crystal	space group	theory	result
RuTa3	Immm	r2SCAN	states at Fermi level with spin-orbit coupling 0.45 per eV per atom; cohesive energy with spin-orbit coupling 7.45 eV/atom
Ga4Pt3Ca2Ge	P-4m2	r2SCAN	states at Fermi level with spin-orbit coupling 0.43 per eV per atom
Sn2RuLa	P21/m	r2SCAN	states at Fermi level with spin-orbit coupling 0.34 per eV per atom
PtNiS4	P2/m	r²SCAN+rVV10	states at Fermi level with spin-orbit coupling 0.03 per eV per atom; cohesive energy with spin-orbit coupling 4.14 eV/atom
CdAgSb	F-43m	r²SCAN+rVV10	states at Fermi level with spin-orbit coupling 0.29 per eV per atom
TaAu4	I4/mmm	r2SCAN	states at Fermi level with spin-orbit coupling 0.41 per eV per atom
Sn9Pd2Sr3	Immm	r2SCAN	states at Fermi level with spin-orbit coupling 0.42 per eV per atom
Sc4IrPd2	R-3m	r2SCAN	states at Fermi level with spin-orbit coupling 0.38 per eV per atom
PdCr3Te8	R-3m	r²SCAN+rVV10	states at Fermi level with spin-orbit coupling 0.41 per eV per atom
Au2Fe	I4/mmm	r2SCAN	states at Fermi level with spin-orbit coupling 0.58 per eV per atom
Ni3IrB2	C2/m	r2SCAN	states at Fermi level with spin-orbit coupling 0.41 per eV per atom; cohesive energy with spin-orbit coupling 5.62 eV/atom
GaAuAg	P-6m2	r2SCAN	states at Fermi level with spin-orbit coupling 0.30 per eV per atom